EuVO2(SeO3)2 (space group P-1); DFT-r2SCAN; electron mass parallel to the a-axis 20 m_e
EuCa3N2I2 (space group Pm); DFT-r2SCAN; electron m* at 18° relative to the a axis 0.55 m_e; electron m* (∥ b) 0.65 m_e; electron mass 18° off the ab-plane normal 0.92 m_e
Cu2KIBrCl (space group P21/m); r2SCAN+rVV10; electron m* at 2° relative to the a axis 0.33 m_e; electron m* (∥ b) 0.42 m_e; electron mass 2° off the ab-plane normal 0.48 m_e
ScFeSr2AsO3 (space group P4/nmm); DFT-r2SCAN; ab-plane effective electron mass 0.97 m_e
bismuth copper vanadium oxide Bi2CuVO7 (space group P-1); DFT-r2SCAN; m_e* (22° from a*) 1.0 m_e; conduction-band effective mass at 13° to the b direction 2.1 m_e
VSi2O6 (space group Pbca); r2SCAN+U; electron effective mass along the c axis 7.9 m_e; electron mass parallel to the a-axis 13 m_e
LiVO(CO3) (space group P21/c); r2SCAN+U; electron mass parallel to the a-axis 3.7 m_e; electron m* (∥ b) 13 m_e; electron effective mass along the c axis 22 m_e
CuRb5O2Te (space group P4/mmm); r2SCAN+rVV10; ab-plane effective electron mass 1.4 m_e; electron effective mass along the c axis 0.49 m_e
Ta2UOS6Cl6 (space group P-1); r2SCAN+rVV10; electron m* at 3° relative to the a axis 11 m_e
Ge2SiSe6 (space group C2/c); r2SCAN+rVV10; m_e* (2° from a*) 0.39 m_e; electron m* (∥ b) 0.48 m_e; electron effective mass in a direction tilted 2 degrees from the c axis 3.6 m_e
lanthanum arsenide LaAs2 (space group Cc); DFT-r2SCAN; electron mass 11° off the ab-plane normal 0.46 m_e; electron m* at 11° relative to the a axis 0.51 m_e; electron m* (∥ b) 1.0 m_e
CmTeCl (space group P4/nmm); r2SCAN+rVV10; ab-plane effective electron mass 0.27 m_e; electron effective mass along the c axis 0.75 m_e
FrAuSe2 (space group P4/mbm); r2SCAN+rVV10; ab-plane effective electron mass 1.6 m_e; electron effective mass along the c axis 0.26 m_e
sodium lead indium bromide Na3PbIn3Br8 (space group R-3m); r2SCAN+rVV10; ab-plane effective electron mass 0.59 m_e; electron effective mass along the c axis 0.51 m_e
Ca5SiO12As2 (space group P212121); DFT-r2SCAN; electron m* (∥ b) 0.51 m_e; electron effective mass along the c axis 0.55 m_e; electron mass parallel to the a-axis 0.56 m_e
C17H10AgF5N4O2 (space group P-1); r2SCAN+rVV10; m_e* (12° from a*) 1.4 m_e; conduction-band effective mass at 12° to the b direction 6.0 m_e
scandium sulfide Sc2S3 (space group C2/m); DFT-r2SCAN; m_e* (34° from a*) 0.39 m_e; electron m* (∥ b) 0.44 m_e; electron effective mass in a direction tilted 34 degrees from the c axis 0.84 m_e
calcium aluminum nitride Ca3AlN3 (space group Cmce); DFT-r2SCAN; electron effective mass along the c axis 0.75 m_e; electron m* (∥ b) 1.0 m_e; electron mass parallel to the a-axis 6.3 m_e
NH4Fe(HCO2)Cl2 (space group C2/c); r2SCAN+U+rVV10; electron effective mass in a direction tilted 14 degrees from the c axis 6.8 m_e; electron m* (∥ b) 9.2 m_e; m_e* (14° from a*) 23 m_e
C14H12BrNO (space group P21); r2SCAN+rVV10; electron m* at 4° relative to the a axis 3.3 m_e; electron m* (∥ b) 8.4 m_e; electron mass 4° off the ab-plane normal 11 m_e
NH4NaLi2S2O8 (space group C2); DFT-r2SCAN; electron mass 13° off the ab-plane normal 0.58 m_e; electron m* (∥ b) 0.60 m_e; electron m* at 13° relative to the a axis 0.65 m_e
lanthanum oxide La2O3 (space group R-3c); DFT-r2SCAN; ab-plane effective electron mass 0.88 m_e; electron effective mass along the c axis 0.44 m_e
Cd2ZnAsI3 (space group Pm); r2SCAN+rVV10; electron m* (∥ b) 0.15 m_e; electron effective mass along the c axis 0.18 m_e; electron mass parallel to the a-axis 0.21 m_e
potassium thallium vanadium telluride K2TlVTe4 (space group I-42m); r2SCAN+rVV10; ab-plane effective electron mass 1.7 m_e; electron effective mass along the c axis 0.83 m_e